DFT results

## Tl₃Ge₂Cl₇ (I4/mmm)
r2SCAN+rVV10 results
conventional cell volume: 685.2 Å³
number of formula units Z: 2
volume per atom: 28.55 Å³